Calculated properties

Crystal; Symmetry; Functional; Result
hexagonal Al3FeSc3Si2; P-62m, #189; r2SCAN; "minimum iron–aluminum bond distance d_min 2.53 Å; minimum aluminum–silicon bond distance d_min 2.58 Å; minimum scandium–iron bond distance d_min 2.73 Å"
triclinic C36H30N4; P-1, #2; r2SCAN+rVV10; "minimum carbon–hydrogen bond distance d_min 1.08 Å; minimum carbon–nitrogen bond distance d_min 1.16 Å; shortest C–C distance 1.36 Å"
rhombohedral CaIr8Y3; R3m, #160; r2SCAN; "shortest Ir–Ir distance 2.65 Å; minimum yttrium–iridium bond distance d_min 3.09 Å; minimum calcium–iridium bond distance d_min 3.12 Å"
tetragonal niobium tetratelluride (NbTe4); P4/ncc, #130; r2SCAN+rVV10; "minimum niobium–tellurium bond distance d_min 2.81 Å; shortest Te–Te distance 2.92 Å"
trigonal Br6CsHgTl; P312, #149; r2SCAN+rVV10; "minimum thallium–bromine bond distance d_min 2.76 Å; minimum mercury–bromine bond distance d_min 2.81 Å; minimum cesium–bromine bond distance d_min 3.56 Å"
Cu2NiF5; Cmcm; r2SCAN+U; "minimum nickel–fluorine bond distance d_min 1.94 Å; minimum copper–fluorine bond distance d_min 1.99 Å"
monoclinic RhZr5; C2/m, #12; r2SCAN; "minimum zirconium–rhodium bond distance d_min 2.76 Å; shortest Zr–Zr distance 3.05 Å"
tetragonal dicobalt boride (Co2B); I4/mcm, #140; r2SCAN; minimum cobalt–boron bond distance d_min 2.12 Å
ScGeTe3; P21/m; r2SCAN+rVV10; "minimum germanium–tellurium bond distance d_min 2.70 Å; minimum scandium–tellurium bond distance d_min 2.89 Å"
orthorhombic Cl8Li3Ru; C222, #21; r2SCAN; "minimum ruthenium–chlorine bond distance d_min 2.29 Å; minimum lithium–chlorine bond distance d_min 2.32 Å"
orthorhombic CoO6Pt3; Cmmm, #65; r2SCAN+U; "minimum platinum–oxygen bond distance d_min 1.97 Å; minimum cobalt–oxygen bond distance d_min 2.17 Å"
NpBr3Cl; Pmma; r2SCAN+rVV10; "minimum neptunium–chlorine bond distance d_min 2.50 Å; minimum neptunium–bromine bond distance d_min 2.66 Å"
orthorhombic ordered Na0.5Li1.5Si3; Pnma, #62; r2SCAN; "shortest Si–Si distance 2.37 Å; minimum lithium–silicon bond distance d_min 2.54 Å; minimum sodium–lithium bond distance d_min 3.08 Å"
orthorhombic As4K2SiZn3; C222, #21; r2SCAN; "minimum silicon–arsenic bond distance d_min 2.41 Å; minimum zinc–arsenic bond distance d_min 2.52 Å; minimum potassium–arsenic bond distance d_min 3.46 Å"
triclinic CrMnO8P2; P1, #1; r2SCAN+U; "minimum phosphorus–oxygen bond distance d_min 1.49 Å; minimum manganese–oxygen bond distance d_min 1.85 Å; minimum chromium–oxygen bond distance d_min 1.89 Å"
rhombohedral Cl6InMnNa2; R3, #146; r2SCAN+U+rVV10; "minimum manganese–chlorine bond distance d_min 2.50 Å; minimum indium–chlorine bond distance d_min 2.69 Å; minimum sodium–chlorine bond distance d_min 2.72 Å"
Ti2Cr4Zn3C3; C2/c; r2SCAN; "minimum chromium–carbon bond distance d_min 1.96 Å; minimum titanium–carbon bond distance d_min 2.10 Å; shortest Zn–Zn distance 2.57 Å"
Hf7ZrO16; P1; r2SCAN; "minimum hafnium–oxygen bond distance d_min 2.03 Å; minimum zirconium–oxygen bond distance d_min 2.04 Å"
CsBaPdO3; C2/m; r2SCAN; "minimum palladium–oxygen bond distance d_min 1.94 Å; minimum barium–oxygen bond distance d_min 2.61 Å; minimum cesium–oxygen bond distance d_min 3.06 Å"
Gd2MnSbO7; Imma; r2SCAN+U; "minimum manganese–oxygen bond distance d_min 1.95 Å; minimum antimony–oxygen bond distance d_min 1.97 Å; minimum gadolinium–oxygen bond distance d_min 2.22 Å"
Fe2Rh; P-3m1; r2SCAN; "minimum iron–rhodium bond distance d_min 2.52 Å; shortest Fe–Fe distance 2.54 Å"
monoclinic Bi6IrRh; C2/m, #12; r2SCAN+rVV10; "minimum rhodium–bismuth bond distance d_min 2.70 Å; minimum iridium–bismuth bond distance d_min 2.71 Å"
BaZrGe3O9; P-6c2; r2SCAN; "minimum germanium–oxygen bond distance d_min 1.73 Å; minimum zirconium–oxygen bond distance d_min 2.09 Å; minimum barium–oxygen bond distance d_min 2.81 Å"
monoclinic CrS3Tl3; P2_1/m, #11; r2SCAN+rVV10; "minimum chromium–sulfur bond distance d_min 2.40 Å; minimum thallium–sulfur bond distance d_min 2.84 Å"
orthorhombic Ca6PdZn5; Cmmm, #65; r2SCAN; "minimum calcium–palladium bond distance d_min 3.09 Å; minimum calcium–zinc bond distance d_min 3.10 Å"
orthorhombic F8Mg2SrV; Cmmm, #65; r2SCAN+U; "minimum magnesium–fluorine bond distance d_min 1.95 Å; minimum vanadium–fluorine bond distance d_min 2.08 Å; minimum strontium–fluorine bond distance d_min 2.34 Å"
LaYbOs2Si2; P4mm; r2SCAN; "minimum osmium–silicon bond distance d_min 2.42 Å; minimum ytterbium–osmium bond distance d_min 2.98 Å; minimum lanthanum–osmium bond distance d_min 3.12 Å"
PrInO3; Pnma; r2SCAN; "minimum indium–oxygen bond distance d_min 2.16 Å; minimum praseodymium–oxygen bond distance d_min 2.36 Å"
cubic AgAlScY; F-43m, #216; r2SCAN; "minimum scandium–silver bond distance d_min 3.06 Å; minimum yttrium–aluminum bond distance d_min 3.06 Å"
orthorhombic CoGaZn; Pmmm, #47; r2SCAN; "minimum cobalt–gallium bond distance d_min 2.39 Å; minimum cobalt–zinc bond distance d_min 2.48 Å"
monoclinic AsBr3Tl; C2/m, #12; r2SCAN+rVV10; "minimum arsenic–bromine bond distance d_min 2.37 Å; minimum thallium–bromine bond distance d_min 3.15 Å"
hexagonal AuC2NiV4; P-6m2, #187; r2SCAN; "minimum vanadium–carbon bond distance d_min 1.99 Å; minimum vanadium–nickel bond distance d_min 2.55 Å; minimum vanadium–gold bond distance d_min 2.81 Å"